Computed values

DFT (PBE) gives Nb2CAs MAX phase a unit cell volume (8 atoms) of 115.4 Å³ and a volume per atom of 14.43 Å³.
PET-OMat-S (machine-learned potential) gives In3GaAs4 (space group P3m1) a unit cell volume of 225.9 Å³ and a number of formula units Z of 1.
r2SCAN meta-GGA gives Zr6MnCu (space group I4/mmm) a unit cell volume of 327.8 Å³ and a number of formula units Z of 2.
r²SCAN+rVV10 gives AuSb2Te (space group R-3m) a unit cell volume (hexagonal axes) of 314.9 Å³, a number of atoms in the cell of 12 and a volume per atom of 26.24 Å³.
r2SCAN meta-GGA gives CdZn4O5 (space group I-4m2) a unit cell volume of 253.6 Å³, a number of formula units Z of 2 and a volume per atom of 12.68 Å³.
r²SCAN+D3(BJ)-ATM gives Nb2Se (space group P4/nmm) a unit cell volume (Z = 2) of 114.5 Å³ and a volume per atom of 19.08 Å³.
DFT (PBEsol) predicts that RbLaSe2 (space group R-3m) has a unit cell volume (hexagonal axes, 12 atoms) of 396.0 Å³.
r2SCAN meta-GGA predicts that Ag5I4Cl (space group R3m) has a unit cell volume (hexagonal axes) of 1012 Å³ and a number of formula units Z of 3.
r2SCAN meta-GGA gives Nb5Ru4Si4 (space group I4/m) a unit cell volume of 392.3 Å³, a number of atoms in the cell of 26 and a volume per atom of 15.09 Å³.
r²SCAN+rVV10 predicts that Li8HgCd3Cl16 (space group Pmmm) has a unit cell volume of 567.8 Å³, a number of formula units Z of 1 and a volume per atom of 20.28 Å³.
r2SCAN meta-GGA predicts that silver cobalticyanide (space group P-31m) has a unit cell volume of 284.6 Å³ and a number of formula units Z of 1.
PET-MAD-S 1.6 (machine-learned potential) gives Hg4CdS3Se2 (space group R3m) a unit cell volume (hexagonal axes) of 663.0 Å³ and a number of atoms in the cell of 30.
PBE+D3(BJ) gives Al4Te2SeS (space group P3m1) a unit cell volume of 212.5 Å³ and a number of formula units Z of 1.
EAM (force field) predicts that Ta3Pd (space group Cmmm) (remark: doubtful: it relaxed to a cell whose proportions differ from the given one's by over 8%) has a unit cell volume of 141.1 Å³ and a number of formula units Z of 2.
DFT (PBEsol) predicts that TiCrSi3C5 (space group P3m1) has a unit cell volume (10 atoms) of 109.7 Å³.
HSE06+D3 predicts that tin ditelluride (space group P21/c) has a unit cell volume (Z = 4) of 462.2 Å³.
r2SCAN meta-GGA predicts that Y5SbTe4 (space group I4/mmm) has a unit cell volume of 588.8 Å³, a number of atoms in the cell of 20 and a volume per atom of 29.44 Å³.
BEEF-vdW predicts that Zr3Ta3Ir2 (space group R32) has a unit cell volume (hexagonal axes) of 445.1 Å³, a number of formula units Z of 3 and a volume per atom of 18.54 Å³.
DFT (PBEsol) gives ScPb2BiO6 (space group Amm2) a unit cell volume of 291.2 Å³ and a number of atoms in the cell of 20.
HSEsol gives AISe (space group R-3m) a unit cell volume (hexagonal axes) of 261.1 Å³, a number of formula units Z of 3 and a volume per atom of 21.76 Å³.
optB88-vdW gives SnO2 (space group P42/nmc) a unit cell volume (Z = 2) of 73.10 Å³.
HSE12 gives LaZn4 (space group I4/mmm) a unit cell volume of 195.1 Å³ and a number of atoms in the cell of 10.
r2SCAN meta-GGA predicts that RhSn2 (space group Fm-3m) has a unit cell volume of 256.4 Å³ and a number of formula units Z of 4.
MACE-MPA-0 (machine-learned potential) predicts that InSb2O4Br (space group P4/mmm) has a unit cell volume of 128.3 Å³ and a number of formula units Z of 1.